With r²SCAN+rVV10, we obtain for Si16.2B12.9Al7.7O63.2 glass (remark: a learned potential made the glass) a gravimetric density of 2.098 g/cc, an elastic modulus of 54.372 GPa, a mean coordination of the cations of 3.711, an average bond distance of 1.581 Å and a ΔEf of -2.836 eV/atom.
Calculations on SnWO4 (tin(II) tungstate) in P2/c with DFT (r2SCAN) yield a volumetric mass density of 6.49 g/cc.